Computed values

| Formula | Symmetry | Method | Convex hull distance ΔE<sub>hull</sub> [meV per atom] | Cohesive energy [eV atom⁻¹] | DOS(E<sub>F</sub>) [per eV per atom] | Band value of the electronic specific heat coefficient [mJ/(mol K²)] | ρ [g/cm^3] |
|---|---|---|---|---|---|---|---|
| La<sub>2</sub>Ni<sub>4</sub>AlGe<sub>3</sub> | P-4m2 | DFT-r2SCAN | 28 | 4.86 | 0.68 | 16.1 | 7.35 |